DFT results

At the r2SCAN level, AgFe2O4 [No. 2] shows a cell volume of 92.19 Å³ and a number of atoms in the cell of 7.

According to PBEsol+D3(BJ), copper aluminum diselenide (CuAlSe2) [No. 160] has a cell volume (hexagonal axes, Z = 3) of 250.0 Å³ and a volume per atom of 20.83 Å³.

At the LDA level, In5P3As2 [No. 119] shows a cell volume (20 atoms) of 519.2 Å³ and a volume per atom of 25.96 Å³.

According to LDA, 1T-Sc2CCl2 [No. 164] has a cell volume (Z = 1) of 84.58 Å³.

At the PBEsol level, Pt3Pd3GeSi2 [No. 189] shows a cell volume (9 atoms) of 130.9 Å³.

At the PBE level, Pb2HgTe3 [Imm2] shows a cell volume (Z = 2) of 413.8 Å³.

According to EAM (force field), Ti8Mo2CoNi [No. 139] has a cell volume of 386.8 Å³, a number of atoms in the cell of 24 and a volume per atom of 16.12 Å³.

At the PBEsol level, Li2Hg2PSb [No. 160] shows a cell volume (hexagonal axes) of 385.3 Å³, a number of atoms in the cell of 18 and a volume per atom of 21.40 Å³.

At the PBE level, Rb2FCl [No. 28] shows a cell volume (Z = 2) of 264.4 Å³.

According to rev-vdW-DF2, LiAu2 [No. 166] has a cell volume (hexagonal axes, 9 atoms) of 146.0 Å³.

According to LDA, lead metastannate (PbSnO3) [No. 99] has a cell volume of 68.37 Å³, a number of formula units Z of 1 and a volume per atom of 13.67 Å³.

At the r2SCAN level, AgAl5Se8 [No. 111] shows a cell volume of 350.4 Å³ and a number of formula units Z of 1.

According to MACE-MPA-0 (machine-learned potential), Ta2TiWCo8 [No. 115] has a cell volume (Z = 1) of 150.1 Å³.

At the HSE06+D3 level, KLiTe [No. 62] shows a cell volume of 315.4 Å³ and a number of formula units Z of 4.

At the AM05 level, Ca3CdF8 [No. 65] shows a cell volume (Z = 2) of 324.0 Å³.

At the PBEsol level, CuMo8 [No. 139] shows a cell volume (18 atoms) of 269.8 Å³.

At the r2SCAN level, Hg(AsF6)Cl [No. 5] shows a cell volume (Z = 2) of 290.5 Å³ and a volume per atom of 16.14 Å³.

According to SevenNet-0 (machine-learned potential), HfSi3O8 [P2] has a cell volume (12 atoms) of 107.3 Å³.

According to PBE, Ba2AuGe [Imma] has a cell volume (16 atoms) of 542.4 Å³ and a volume per atom of 33.90 Å³.

According to r2SCAN, NbV2C [P63/mmc] has a cell volume (Z = 2) of 102.2 Å³.

According to PET-OMATPES (a learned potential that was trained on r2SCAN), at its own relaxed structure and not DFT's, CeSi [Pnma] has a cell volume (Z = 4) of 195.5 Å³ and a volume per atom of 24.44 Å³.

According to HSE06, Ho3As5O12 [No. 146] has a cell volume (hexagonal axes, 120 atoms) of 1750 Å³.

At the r2SCAN level, NiPtZn3 [C2/c] shows a cell volume (Z = 4) of 262.6 Å³ and a volume per atom of 13.13 Å³.

According to r2SCAN, Ba3Zn2O5 [P-1] has a cell volume (Z = 6) of 1058 Å³ and a volume per atom of 17.64 Å³.